Calculated properties

GGA-PBEsol predicts that tetragonal CoGa2 in P4/mmm has a unit cell volume of 44.04 Å³, a number of formula units Z of 1 and a volume per atom of 14.68 Å³.
rVV10 gives rhombohedral Cu2TeI6 in R-3 a unit cell volume (hexagonal axes) of 967.7 Å³ and a number of formula units Z of 3.
r²SCAN predicts that LiBa2AlS4 in P21/m has a unit cell volume of 399.9 Å³ and a number of atoms in the cell of 16.
r²SCAN predicts that orthorhombic iron diboride in Pnma has a unit cell volume of 84.96 Å³, a number of formula units Z of 4 and a volume per atom of 7.080 Å³.
EAM (force field) gives rhombohedral CoAl4 in R-3m a unit cell volume (hexagonal axes, 15 atoms) of 232.1 Å³ and a volume per atom of 15.47 Å³.
r²SCAN gives rock salt barium sulfide in Fm-3m a unit cell volume (8 atoms) of 265.3 Å³ and a volume per atom of 33.16 Å³.
r²SCAN gives tetragonal Y3Zr2Sn2Sb in I4/mmm a unit cell volume of 439.7 Å³ and a number of formula units Z of 2.
GGA-PBEsol predicts that orthorhombic ordered Zr0.25Ti0.75O2 in Cmmm has a unit cell volume (24 atoms) of 262.4 Å³.
MACE-MPA-0 (machine-learned potential) predicts that orthorhombic FeBi2 in Pnnm (remark: doubtful: it relaxed to a cell whose proportions differ from the given one's by over 8%) has a unit cell volume of 146.6 Å³, a number of atoms in the cell of 6 and a volume per atom of 24.43 Å³.
r²SCAN+rVV10 gives triclinic Tl5Cu4Sc10S20 in P-1 a unit cell volume of 808.5 Å³ and a number of formula units Z of 1.
GGA-PBEsol gives Cd3HgS2Te2 in P3m1 a unit cell volume of 234.7 Å³, a number of formula units Z of 1 and a volume per atom of 29.34 Å³.
N12 gives monoclinic Y3ScAl4Ge4 in Cm a unit cell volume (24 atoms) of 456.2 Å³.
r²SCAN gives triclinic Cr5C2Se in P-1 a unit cell volume (32 atoms) of 394.6 Å³ and a volume per atom of 12.33 Å³.
GGA-PBEsol gives LaTe in P63/mmc a unit cell volume (4 atoms) of 133.1 Å³ and a volume per atom of 33.28 Å³.
MACE-MPA-0+D3(BJ) (machine-learned potential) predicts that antifluorite lithium oxide has a unit cell volume (12 atoms) of 95.52 Å³.
r²SCAN gives trigonal MgMn3Se3Te in P3m1 (remark: not the ground state) a unit cell volume (Z = 1) of 220.0 Å³.
r²SCAN predicts that monoclinic MoPt2S4Te2 in C2/m has a unit cell volume of 421.9 Å³ and a number of formula units Z of 2.
PET-OMat-S (machine-learned potential) gives Hf5CP4 in I4/m a unit cell volume (20 atoms) of 338.9 Å³.
r²SCAN+rVV10 predicts that orthorhombic yttrium niobate in Cmc21 has a unit cell volume of 310.0 Å³, a number of atoms in the cell of 24 and a volume per atom of 12.92 Å³.
r²SCAN+U gives orthorhombic KV(HPO3)2 in Cmc21 a unit cell volume of 603.4 Å³ and a number of atoms in the cell of 48.
r²SCAN gives Cd6S5Te in P3m1 a unit cell volume (12 atoms) of 322.6 Å³ and a volume per atom of 26.89 Å³.
GGA-PBEsol gives rhombohedral Mg2Cd4ZnSe7 in R3m a unit cell volume (hexagonal axes) of 1124 Å³ and a number of formula units Z of 3.
r²SCAN predicts that K2HfOsO6 in Fm-3m has a unit cell volume (Z = 4) of 508.4 Å³.
PET-OMAD-S (machine-learned potential) gives CsCl-type CaCd a unit cell volume of 53.44 Å³ and a number of atoms in the cell of 2.